BeIn2Se4 in I-42m, no. 121, at 300 K / r2SCAN+rVV10 / κph: 6.9 W/m·K / monoisotopic lattice thermal conductivity: 7.0 W/m·K / κL at 100 nm grain size: 3.4 W/m·K / thermal diffusivity α (lattice only): 4.6 mm²/s / isochoric heat capacity Cv: 1.48 MJ/(m³ K) / anharmonic linewidth/frequency (heat-capacity-weighted, %): 1.1
Ag2CuSbS4 in I-42m, no. 121, at 300 K / r2SCAN / κ_lat (a axis): 1.0 W/m·K / phonon thermal conductivity along b: 1.0 W/m·K / lattice thermal conductivity along the c axis: 0.72 W/m·K
Mg2InPN4 in Pmn2_1, no. 31, at 600 K / r2SCAN / κ_lat (a axis): 14 W/m·K / phonon thermal conductivity along b: 10 W/m·K / lattice thermal conductivity along the c axis: 14 W/m·K
Ba2AgPtO6 in I4/m, at 300 K / r2SCAN / κ_lat (a axis): 1.9 W/m·K / phonon thermal conductivity along b: 1.9 W/m·K / lattice thermal conductivity along the c axis: 1.4 W/m·K
Gd3FeO6 in Cmc2_1, no. 36, at 600 K / r2SCAN+U / κph: 2.5 W/m·K / monoisotopic lattice thermal conductivity: 2.5 W/m·K / κL at 100 nm grain size: 2.0 W/m·K / thermal diffusivity α (lattice only): 0.90 mm²/s / isochoric heat capacity Cv: 2.81 MJ/(m³ K) / anharmonic linewidth/frequency (heat-capacity-weighted, %): 4.6
Mg2PdO4 in Cmmm, no. 65, at 600 K / r2SCAN / κph: 12 W/m·K / monoisotopic lattice thermal conductivity: 12 W/m·K / κL at 100 nm grain size: 8.9 W/m·K / thermal diffusivity α (lattice only): 3.3 mm²/s / isochoric heat capacity Cv: 3.52 MJ/(m³ K) / anharmonic linewidth/frequency (heat-capacity-weighted, %): 2.5
SrLa2SnO6 in R-3, no. 148, at 300 K / r2SCAN / κ_lat (a axis): 3.4 W/m·K / phonon thermal conductivity along b: 3.4 W/m·K / lattice thermal conductivity along the c axis: 2.7 W/m·K
TbSF in P4/nmm, at 300 K / r2SCAN / κph: 5.3 W/m·K / monoisotopic lattice thermal conductivity: 5.3 W/m·K / κL at 100 nm grain size: 3.8 W/m·K / thermal diffusivity α (lattice only): 2.3 mm²/s / isochoric heat capacity Cv: 2.29 MJ/(m³ K) / anharmonic linewidth/frequency (heat-capacity-weighted, %): 2.4
olivine-type Mn2SiSe4, at 300 K / r2SCAN / κph: 1.8 W/m·K / monoisotopic lattice thermal conductivity: 1.8 W/m·K / κL at 100 nm grain size: 1.4 W/m·K / thermal diffusivity α (lattice only): 1.1 mm²/s / isochoric heat capacity Cv: 1.68 MJ/(m³ K) / anharmonic linewidth/frequency (heat-capacity-weighted, %): 2.6
CuAl3Se5 in P1, at 300 K / r2SCAN / κph: 5.5 W/m·K / monoisotopic lattice thermal conductivity: 5.5 W/m·K / κL at 100 nm grain size: 2.4 W/m·K / thermal diffusivity α (lattice only): 3.4 mm²/s / isochoric heat capacity Cv: 1.61 MJ/(m³ K) / anharmonic linewidth/frequency (heat-capacity-weighted, %): 1.6
Zr2NiRuBi2 in I-42d, no. 122, at 600 K / r2SCAN / κ_lat (a axis): 5.0 W/m·K / phonon thermal conductivity along b: 5.0 W/m·K / lattice thermal conductivity along the c axis: 4.7 W/m·K
RbPt2S3 in R-3m, at 600 K / r2SCAN / κph: 1.3 W/m·K / monoisotopic lattice thermal conductivity: 1.3 W/m·K / κL at 100 nm grain size: 1.1 W/m·K / thermal diffusivity α (lattice only): 0.76 mm²/s / isochoric heat capacity Cv: 1.65 MJ/(m³ K) / anharmonic linewidth/frequency (heat-capacity-weighted, %): 3.0
Sr2Zr3O8 in C2/m, no. 12, at 300 K / r2SCAN / κ_lat (a axis): 5.3 W/m·K / phonon thermal conductivity along b: 6.6 W/m·K / lattice thermal conductivity along the c axis: 7.7 W/m·K
SmMnSbO in P4/nmm, at 300 K / r2SCAN / κph: 5.9 W/m·K / monoisotopic lattice thermal conductivity: 5.9 W/m·K / κL at 100 nm grain size: 3.9 W/m·K / thermal diffusivity α (lattice only): 3.2 mm²/s / isochoric heat capacity Cv: 1.85 MJ/(m³ K) / anharmonic linewidth/frequency (heat-capacity-weighted, %): 1.2
Zr3O in P6_322, no. 182, at 600 K / r2SCAN (remark: metallic, and in good metals electrons carry most of the heat; by r2SCAN, their part is 6.6 W/(m K) at 300 K; the lattice part leaves out scattering by electrons, so may be too high) / κph: 5.7 W/m·K / monoisotopic lattice thermal conductivity: 6.0 W/m·K / κL at 100 nm grain size: 4.6 W/m·K / thermal diffusivity α (lattice only): 2.6 mm²/s / isochoric heat capacity Cv: 2.24 MJ/(m³ K) / anharmonic linewidth/frequency (heat-capacity-weighted, %): 1.5
SrZrSi3O9 in P-6c2, no. 188, at 600 K / r2SCAN / κ_lat (a axis): 1.7 W/m·K / phonon thermal conductivity along b: 1.7 W/m·K / lattice thermal conductivity along the c axis: 2.3 W/m·K